DFT results

Rb2ZrS3 (Cmcm); r2SCAN+rVV10; magnetic moment 0.00 μB per atom